DFT results

CsTc3Se4Br2 [P21/c] was studied in r²SCAN+rVV10 shifted to the HSE06 gap, where its static refractive index n(0) equals 2.91, its electronic dielectric constant equals 8.49, its n(589 nm) equals 3.25, its long-wavelength birefringence equals 0.246, its 589 nm birefringence equals 0.563 and its energy at which direct absorption first reaches 1 per micrometre equals 1.78 eV.

Within HSE06, In₃SbTe₂ [I4/mmm, No. 139] is found to have a calculated bandgap of 0.00 eV.

Within r²SCAN, PbSc₃C [Pm-3m, No. 221] (remark: without LO-TO splitting) is found to have a maximum zone-center phonon frequency (no LO-TO splitting) of 489 cm-1.

Within G0W0 from r²SCAN, ScTe [P6₃/mmc, No. 194] (start: r²SCAN) is found to have a G0W0 electron lifetime at 2 eV of 1.6 fs, an electron λ_inel (2 eV, G₀W₀) of 0.4 nm, a G0W0 quasiparticle lifetime of holes 2 eV below the Fermi level of 12.6 fs, a G0W0 hole inelastic mean free path at 2 eV of 5.6 nm and an electron λ_inel (5 eV, G₀W₀) of 0.5 nm.

Within HSE06, AgMgSr₂ [R3m, No. 160] is found to have a volume per atom of 39.6 Å³ per atom.

Within r²SCAN, Cu₂AgAsS₄ [I-42m, No. 121] is found to have an avg. Bader vol. (Ag) of 20.8 Å^3, an avg. Bader vol. (Cu) of 13.7 Å^3, an avg. Bader vol. (As) of 15.4 Å^3 and an avg. Bader vol. (S) of 23.0 Å^3.

Within r²SCAN+rVV10 and r²SCAN, Ba6BiP3 [P21/m] is found to have an average longitudinal optical (LO) phonon energy of 22 meV.

The (10-10) surface of Zr6RuTe2 [P-62m] (ending in Zr over Te) was studied in r²SCAN, where its mean of the two principal surface stresses (tension positive) equals -0.1 N/m.

Within r²SCAN, GaPt₅Ni₆ [Immm, No. 71] is found to have a mean net atomic charge of Ni from Bader analysis of 0.32 e, a mean net atomic charge of Pt from Bader analysis of -0.52 e and a mean net atomic charge of Ga from Bader analysis of 0.68 e.

Within r²SCAN+rVV10 shifted to the HSE06 gap, SrNaAs [P-62m, No. 189] is found to have a static refractive index n(0) of 2.74, an electronic dielectric constant of 7.50, a n(589 nm) of 3.32, a long-wavelength birefringence of 0.021, a 589 nm birefringence of 0.007 and an energy at which direct absorption first reaches 1 per micrometre of 1.76 eV.

LaAuS2 [Pbcm] was studied in r²SCAN, where its calculated direct gap Eg,dir with spin-orbit coupling included equals 1.65 eV.

Within r²SCAN, InAu₂Sr₂ [P4/mbm, No. 127] (remark: elastically unstable) is found to have a C11 of 40.5 GPa, a C12 of 56.1 GPa, a C13 of 37.8 GPa, a C33 of 63.8 GPa, a C44 of 25.9 GPa and a C66 of 21.9 GPa.

Within r²SCAN+U, TiCrO₄ [P2₁/c, No. 14] is found to have a site-projected magnetic moment of Cr of 1.83 μ_B and a site-projected magnetic moment of Ti of 0.04 μ_B.

NpRhTlSe₃ [Cmcm, No. 63] was studied in r²SCAN+rVV10, where its density of states at the Fermi level equals 0.49 per eV per atom.

NaSr3Gd(PO4)3F [P-3] was studied in r²SCAN, where its distance to the convex hull equals 0.0 meV atom⁻¹, its cohesive energy (E_coh) equals 5.84 eV per atom and its crystallographic density Dx equals 4.40 g/cm³.

Within r²SCAN, Sc₃Y [Imm2, No. 44] is found to have a K0 of 51 GPa.